First-principles data

HSE12s predicts that α-tungsten carbide (+3% uniaxial strain along [11-20], other dimensions held) has a D(E) averaged from about 0.2 eV below to about 0.2 eV above EF of 0.097 states/eV per atom, a ΔE vs. the undeformed cell of 22.15 meV/atom and a uniaxial tensile stress (negative in compression) of 22.21 GPa.